When a calcium vacancy defect in orthorhombic Li4Ca(BO3)2 (#58) (in the growth that favours it most) is calculated with r2SCAN with HSE06 band edges (remark: further charges may be stable), the formation energy with the Fermi level at midgap is 1.00 eV.
When interstitial aluminum in monoclinic La4Al2O9 (#14) (in the growth that favours it most) is calculated with r2SCAN with HSE06 band edges (remark: further charges may be stable), the formation energy with the Fermi level at midgap is -1.16 eV.
When chlorine substituting for oxygen in gamma-BiB3O6 (site 4e at 0.23 0.58 0.94, in the growth that favours it most) is calculated with r2SCAN with HSE06 band edges (remark: further charges may be stable), the formation energy with the Fermi level at midgap is 1.71 eV.
We ran r2SCAN+rVV10 with HSE06 band edges on nitrogen substituting for tellurium in monoclinic Cu3Ga3Te4Se2 (#5) (site 4c at 0.08 0.25 0.56, in the growth that favours it most) and found that its formation energy with the Fermi level at midgap is 1.81 eV.
When C on As's site in CaGa2As2 (R-3m) (in the growth that favours it most) is calculated with r2SCAN with HSE06 band edges, the formation energy with the Fermi level at midgap is 1.14 eV.
When an interstitial hydrogen atom in rhombohedral CdIn4P4Se (#160) (in the growth that favours it most) is calculated with r2SCAN+rVV10 with HSE06 band edges (remark: further charges may be stable), the formation energy with the Fermi level at midgap is 1.27 eV.
When antisite oxygen on the chlorine sublattice in monoclinic Pb2NbO2(SeO3)2Cl (#4) (in the growth that favours it most) is calculated with r2SCAN with HSE06 band edges (remark: further charges may be stable), the formation energy with the Fermi level at midgap is 1.34 eV.
We ran r2SCAN+rVV10 with HSE06 band edges on fluorine substituting for oxygen in orthorhombic SnO (#31) (in the growth that favours it most) and found that its formation energy with the Fermi level at midgap is 0.41 eV.
We ran r2SCAN with HSE06 band edges on carbon substituting for oxygen in alpha-PbO2-type GeO2 (in the growth that favours it most) (remark: further charges may be stable) and found that its formation energy with the Fermi level at midgap is 4.08 eV.
When Mg on Ho's site in HoCuS2 (Pnma) (in the growth that favours it most) is calculated with r2SCAN with HSE06 band edges (remark: further charges may be stable), the formation energy with the Fermi level at midgap is -0.02 eV.
We ran r2SCAN with HSE06 band edges on chlorine substituting for oxygen in monoclinic BiBO3 (#14) (site 4e at 0.17 0.62 0.47, in the growth that favours it most) (remark: further charges may be stable) and found that its formation energy with the Fermi level at midgap is 2.94 eV.
When interstitial Sn in Sn3TeSe8 (R-3m) (in the growth that favours it most) is calculated with r2SCAN+rVV10 with HSE06 band edges (remark: further charges may be stable), the formation energy with the Fermi level at midgap is 0.89 eV.
We ran r2SCAN with HSE06 band edges on a gallium vacancy defect in orthorhombic Zn2GaO2N (#36) (in equilibrium with the phases into which the crystal would decompose) and found that its formation energy with the Fermi level at midgap is 5.80 eV.
We ran r2SCAN with HSE06 band edges on aluminum substituting for zirconium in triclinic Ca2ZrTiSi2O10 (#2) (in the growth that favours it most) and found that its formation energy with the Fermi level at midgap is 0.70 eV.
When fluorine substituting for oxygen in rhombohedral Ba7Zr(BO3)6 (#148) (site 18f at 0.04 0.87 0.17, in the growth that favours it most) is calculated with r2SCAN with HSE06 band edges (remark: further charges may be stable), the formation energy with the Fermi level at midgap is 0.46 eV.
We ran r2SCAN with HSE06 band edges on selenium substituting for antimony in orthorhombic ZnSb (in the growth that favours it most) and found that its formation energy with the Fermi level at midgap is 1.44 eV.
When a cesium vacancy defect in monoclinic CsTeSe3 (#14) (in the growth that favours it most) is calculated with r2SCAN+rVV10 with HSE06 band edges, the formation energy with the Fermi level at midgap is 0.06 eV.
When sodium substituting for calcium in fluorite CaF2 (in the growth that favours it most) is calculated with r2SCAN with HSE06 band edges (remark: further charges may be stable), the formation energy with the Fermi level at midgap is -1.53 eV.
We ran r2SCAN with HSE06 band edges on fluorine substituting for sulfur in wurtzite-stannite Cu2ZnGeS4 (site 2a at 0 0.34 0.87, in the growth that favours it most) and found that its formation energy with the Fermi level at midgap is 1.57 eV.
We ran r2SCAN+rVV10 with HSE06 band edges on a selenium vacancy defect in orthorhombic Ag2CdSnTe2Se2 (#42) (in the growth that favours it most) (remark: further charges may be stable) and found that its formation energy with the Fermi level at midgap is 1.58 eV.
When tin substituting for indium in trigonal Cu2ScInO4 (#164) (in the growth that favours it most) is calculated with r2SCAN with HSE06 band edges (remark: further charges may be stable), the formation energy with the Fermi level at midgap is 0.57 eV.
We ran r2SCAN with HSE06 band edges on germanium substituting for arsenic in monoclinic CoAs2 (#14) (site 4e at 0.35 0.63 0.13, in the growth that favours it most) and found that its formation energy with the Fermi level at midgap is 0.45 eV.
When tellurium substituting for arsenic in monoclinic Sr3Si2As4 (#15) (site 8f at 0.24 0.43 0.25, in the growth that favours it most) is calculated with r2SCAN+rVV10 with HSE06 band edges, the formation energy with the Fermi level at midgap is 0.80 eV.
We ran r2SCAN with HSE06 band edges on magnesium substituting for aluminum in tetragonal AgZn2AlSe4 (#121) (in the growth that favours it most) and found that its formation energy with the Fermi level at midgap is 0.31 eV.